r2SCAN run on FeAs (I41md) finished: unit cell volume (8 atoms) = 118.4 Å³
PET-OMat-S (machine-learned potential) run on ZrNbN2 (P-6m2) finished: unit cell volume (4 atoms) = 45.82 Å³
PBE+D3(BJ) run on BiSbTe3 (Cm) finished: cell volume V (40 atoms) = 1302 Å³
r2SCAN+rVV10 run on Ga2AlSbTe6 (C2/m) finished: unit cell volume (Z = 12) = 3955 Å³
r2SCAN+rVV10 run on In2SnS (I-42d) finished: unit cell volume = 488.5 Å³, number of atoms in the cell = 16, volume per atom = 30.53 Å³
r2SCAN run on Mg2SSe (P3m1) finished: conventional cell volume = 97.74 Å³, number of atoms in the cell = 4, volume per atom = 24.43 Å³
SevenNet-0 (machine-learned potential) run on Sr2Li2CuAgO4 (C2) finished: unit-cell volume = 603.8 Å³, number of atoms in the cell = 40
r2SCAN run on Yb2HfH8 (Imm2) finished: volume of the unit cell = 194.3 Å³, number of atoms in the cell = 22
PBEsol run on beta1-trinickel silicide finished: volume of the conventional unit cell (Z = 1) = 41.48 Å³
r2SCAN run on AuCu3-type YbTl3 finished: unit-cell volume = 108.2 Å³, number of atoms in the cell = 4, volume per atom = 27.06 Å³
BEEF-vdW run on hcp zinc (P6_3/mmc) finished: cell volume (2 atoms) = 32.08 Å³
PBE run on SnGe (Fmmm) finished: volume of the unit cell = 385.3 Å³, number of formula units Z = 8, volume per atom = 24.08 Å³
PBEsol+D3(BJ) run on zinc-blende ZnSe (F-43m) finished: volume of the conventional unit cell (Z = 4) = 174.0 Å³
LDA run on GaAl5PAs5 (P3m1) finished: volume of the unit cell (Z = 1) = 266.3 Å³
SCAN run on TiIrCo2 (P4/mmm) finished: unit cell volume = 48.00 Å³, number of atoms in the cell = 4
PBEsol run on rutile vanadium dioxide finished: unit cell volume = 57.70 Å³, number of formula units Z = 2
r2SCAN run on CuFeCoSn2 (Pmma) (remark: doubtful) finished: conventional cell volume = 159.2 Å³, number of atoms in the cell = 10
PBE run on TaNbMn4 (Amm2) finished: unit cell volume (24 atoms) = 318.5 Å³
PET-OMat-S (machine-learned potential) run on Fe3NiB2 (Fmm2) finished: cell volume V (24 atoms) = 215.9 Å³
r2SCAN+rVV10 run on CsTlAg2Cl4 (I222) finished: cell volume V = 472.6 Å³, number of formula units Z = 2
PBE+D3 run on α-cadmium sulfate finished: cell volume (12 atoms) = 149.9 Å³, volume per atom = 12.49 Å³
r2SCAN+SOC run on HfZn3Ga3 (R-3m) finished: unit-cell volume (hexagonal axes, Z = 3) = 371.4 Å³, volume per atom = 17.69 Å³
r2SCAN run on NbO2F (R-3m) finished: conventional cell volume (hexagonal axes, 24 atoms) = 427.9 Å³
r2SCAN+D3(BJ) run on magnesium orthostannate (Mg2SnO4) (Imma) finished: cell volume (Z = 8) = 632.1 Å³